First-principles data

At the DFT (PBEsol) level, α-AlF3 (space group R-3c) (+3% biaxial strain in the (0001) plane, other dimensions held) shows a mean nearest-neighbor separation of 1.812 Å, a shortest Al–X distance (X in the first shell) of 1.812 Å and a maximum first-shell Al–neighbour separation r_max of 1.812 Å. At the DFT (PBEsol) level, AlB2-type ScB2 (+1.5% [11-20]/[0001] shear strain) shows a mean nearest-neighbor separation of 2.034 Å, a shortest B–X distance (X in the first shell) of 1.805 Å and a maximum first-shell B–neighbour separation r_max of 1.805 Å. At the DFT (r2SCAN) level, the (111) face of PdTe2 (space group Pa-3) (11.4 Å thick) shows a mean nearest-neighbor separation of 2.687 Å, a geometric slab thickness excluding atomic radii of 10.06 Å and a min. internuclear distance of 2.644 Å. At the DFT (PBEsol) level, ordered Mo0.5W0.5C (space group P-6m2) (in the TaWC2 lattice) shows a mean nearest-neighbor separation of 2.220 Å and a mean Mo-site bond distance (CN = 6) of 2.221 Å. According to DFT (PBEsol), HfC (space group Fm-3m) (in the TaC lattice) has a mean nearest-neighbor separation of 2.220 Å and a mean Hf-site bond distance (CN = 6) of 2.220 Å. According to DFT (LDA), the (11-20) surface of SnSi2CGe2 (space group P3m1) (5.6 Å film) has a mean nearest-neighbor separation of 2.166 Å, a geometric slab thickness excluding atomic radii of 4.759 Å and a min. internuclear distance of 1.773 Å. At the DFT (r2SCAN) level, LiI (space group Cmcm) (in the InI lattice) shows a mean nearest-neighbor separation of 2.674 Å and a mean Li-site bond distance (CN = 7) of 3.541 Å. At the DFT (PBE) level, MnO2 (space group P4_2nm) (ε_biax = -3% in the (001) plane, all other strains zero) shows a mean nearest-neighbor separation of 1.845 Å, a shortest Mn–X distance (X in the first shell) of 1.845 Å and a maximum first-shell Mn–neighbour separation r_max of 1.880 Å. According to DFT (PBEsol), ordered TiTa0.5Nb0.5C2 (space group P4/mmm) (in the Hf2TaNbC4 lattice) has a mean nearest-neighbor separation of 2.242 Å and a mean Ti-site bond distance (CN = 6) of 2.260 Å. According to DFT (PBEsol), perovskite-type YRh3B (space group Pm-3m) (on the lattice of LaRh3B) has a mean nearest-neighbor separation of 2.287 Å and a mean Y-site bond distance (CN = 12) of 2.987 Å. At the DFT (PBEsol) level, zinc blende SiC (+2% strain along [001], no Poisson relaxation) shows a mean nearest-neighbor separation of 1.899 Å, a shortest Si–X distance (X in the first shell) of 1.899 Å and a maximum first-shell Si–neighbour separation r_max of 1.899 Å. At the DFT (PBEsol) level, rock salt ScS (+2.4% strain along [001], no Poisson relaxation) shows a mean nearest-neighbor separation of 2.574 Å, a shortest Sc–X distance (X in the first shell) of 2.574 Å and a maximum first-shell Sc–neighbour separation r_max of 2.635 Å. According to DFT (r2SCAN), RbO3Cl (space group R3m) (on the lattice of RbO3Br) has a mean nearest-neighbor separation of 1.813 Å and a mean Cl-site bond distance (CN = 3) of 1.494 Å. At the DFT (PBEsol) level, InBAs2 (space group P-4m2) shows a mean nearest-neighbor separation of 2.272 Å, a unit cell dimension a of 3.736 Å, a c-axis lattice parameter of 5.754 Å and a mean In-site bond distance (CN = 4) of 2.573 Å. At the DFT (PBEsol) level, the (0001) face of TaGeSi (space group P3_212) (11.1 Å thick) shows a mean nearest-neighbor separation of 2.589 Å, a geometric slab thickness excluding atomic radii of 9.300 Å and a min. internuclear distance of 2.517 Å. At the DFT (LDA) level, the (100) face of orthorhombic NiGe (space group Pnma) (10.5 Å thick) shows a mean nearest-neighbor separation of 2.315 Å, a geometric slab thickness excluding atomic radii of 9.695 Å and a min. internuclear distance of 2.279 Å. According to DFT (PBE), a (0001)-cut slab of TaSi2 (t ≈ 11 Å, outermost Ta atoms replaced with Ti) has a mean nearest-neighbor separation of 2.583 Å, a separation of the outermost nuclei along the surface normal of 8.838 Å and a first-neighbor distance from a substitutional site to the film's host atoms of 2.560 Å. At the DFT (PBE) level, the (100) face of Fe2CoNi (space group Imm2) (6.2 Å thick) shows a mean nearest-neighbor separation of 2.421 Å, a geometric slab thickness excluding atomic radii of 4.889 Å and a min. internuclear distance of 2.354 Å. According to DFT (PBEsol), TaNbP2 (space group Cm) (+1.6% biaxial strain in the (010) plane, other dimensions held) has a mean nearest-neighbor separation of 2.542 Å, a shortest Ta–X distance (X in the first shell) of 2.537 Å and a maximum first-shell Ta–neighbour separation r_max of 2.551 Å. At the DFT (PBEsol) level, TaVMoP3 (space group P3m1) (in the TaNbMoP3 lattice) shows a mean nearest-neighbor separation of 2.467 Å and a mean V-site bond distance (CN = 6) of 2.433 Å. According to DFT (PBEsol), the (001) surface of B20 RhGe (space group P213) (7.3 Å film) has a mean nearest-neighbor separation of 2.478 Å, a geometric slab thickness excluding atomic radii of 5.522 Å and a min. internuclear distance of 2.450 Å. According to DFT (PBEsol), Ga (space group Cmce) (+1.8% shear strain between [010] and [001]) has a mean nearest-neighbor separation of 2.482 Å, a shortest Ga–X distance (X in the first shell) of 2.476 Å and a maximum first-shell Ga–neighbour separation r_max of 2.775 Å. At the DFT (PBEsol) level, BeTe (space group F-43m) (+1% strain along [111], no Poisson relaxation) shows a mean nearest-neighbor separation of 2.433 Å, a shortest Te–X distance (X in the first shell) of 2.433 Å and a maximum first-shell Te–neighbour separation r_max of 2.444 Å. At the DFT (PBE) level, the (100) face of MgSiO3 (space group C2/m) (5.2 Å thick) shows a mean nearest-neighbor separation of 1.780 Å, a geometric slab thickness excluding atomic radii of 3.944 Å and a min. internuclear distance of 1.639 Å.